SbGaO2S (space group P4mm) was studied in DFT-LDA, where its cell volume equals 76.22 Å³ and its number of formula units Z equals 1.
ordered CsIn₀.₅Al₀.₅O₂ (space group I4̄, No. 82) was studied in HSE06 hybrid DFT, where its cell volume (16 atoms) equals 303.8 Å³ and its volume per atom equals 18.99 Å³.